We ran r²SCAN with spin–orbit coupling on Ca3Te2S (space group P-3m1) and found that its undoped Seebeck coefficient with scattering by density of states (900 K) is 199 μV/K.
When magnesium zinc oxide (Mg₇ZnO₈) (space group Pmmm, orthorhombic) is calculated with DD-r²SCANH, the calculated smallest direct gap is 7.715 eV.
When olivine nickel(III) phosphate is calculated with r²SCAN+U, the site moments (Ni) is 1.30 μB.
We ran r²SCAN with HSE06 band edges on a zinc-on-nitrogen antisite (ZnN) in barium zinc nitride (Ba₂ZnN₂) (space group I4/mmm, tetragonal) (remark: further charges may be stable) and found that its zero phonon line (electron capture at charge +3) is 0.66 eV, its relaxation energy (electron capture at charge +3) is 0.40 eV, its mean phonon energy (electron capture at charge +3) is 38 meV and its classical barrier to nonradiative capture (electron capture at charge +3) is 0.04 eV.
We ran r2SCAN on K3NaO(NO2)2 (space group Immm) and found that its field gradient Vzz (Na) is -5.36 ×10²¹ V/m², its field gradient's asymmetry (Na) is 0.07, its quadrupole coupling size (Na) is 13.5 MHz, its highest NQR line (Na) is 6.75 MHz, its field gradient Vzz (N) is -11.7 ×10²¹ V/m² and its field gradient's asymmetry (N) is 0.33.
We ran r2SCAN on Ca₂PtGa₇ intermetallic (space group P4̄m2, tetragonal) and found that its calculated band gap with spin-orbit coupling is 0.00 eV.
We ran r²SCAN+U on Li2FeO3 (space group C2/m) and found that its nearest neighbours (Fe–O) is 1.82 Å and its nearest neighbours (Li–O) is 2.00 Å.
When C₁₁H₉N₃O₄ (space group P2₁/m, monoclinic) is calculated with r²SCAN+rVV10, the bulk modulus is 24 GPa.
When kesterite Cu₂ZnGeTe₄ is calculated with r²SCAN+rVV10, the rms displacement at 298 K (Te, c) is 0.103 Å and the rms displacement at 298 K (Te, perpendicular to c) is 0.103 Å.
When magnesium tin antimonide (Mg₄SnSb) (space group P4/mmm, tetragonal) is calculated with r2SCAN, the states at Fermi level with spin-orbit coupling is 0.40 per eV per atom.
When barium monoferrite (space group P6₃22, hexagonal) is calculated with r²SCAN+U and HSE06 (remark: has imaginary modes), the electronic permittivity is 3.87, the refractive index is 1.97, the birefringence is 0.036, the reflectance below the gap is 0.106, the electronic polarisability is 13.3 Å³ per formula unit and the highest polar longitudinal frequency is 852 cm-1.
We ran r²SCAN+U+rVV10 on Co₂(TeO₃)Cl₂ (space group P2₁/m, monoclinic) and found that its field gradient Vzz (Te) is -45.5 ×10²¹ V/m² and its field gradient's asymmetry (Te) is 0.11.